Simulation summary

Q: What does r2SCAN give for A15 V3Sn (Pm-3n)?
A: The cell volume is 120.5 Å³ and the number of formula units Z is 2.

Task: estimate the PET-MAD-S 1.6 (machine-learned potential) result for NiAs-type TiTe (P63/mmc).
Answer: volume of the conventional unit cell (Z = 2) 85.44 Å³ and volume per atom 21.36 Å³

Task: estimate the r2SCAN+rVV10 result for ZrTaV2Se6 (P6_3, #173).
Answer: unit cell volume (Z = 6) 1252 Å³ and volume per atom 20.86 Å³

Q: What does r2SCAN give for TiSi2N4 (P6_3/mmc, #194)?
A: The unit cell volume is 146.7 Å³ and the number of atoms in the cell is 14.